NiRh3Al8 in Pm-3m
functional: DFT (LDA)
cell volume V: 189.0 Å³
number of atoms in the cell: 12
volume per atom: 15.75 Å³

CuAl2S4 in Fd-3m
functional: DFT (r2SCAN)
cell volume V: 970.5 Å³
number of formula units Z: 8

HfTiO4 in P21/c
functional: DFT-PBEsol
cell volume V: 136.5 Å³
number of atoms in the cell: 12

ScZr4In in Cmmm
functional: PET-OMat-S (machine-learned potential)
cell volume V: 275.3 Å³
number of formula units Z: 2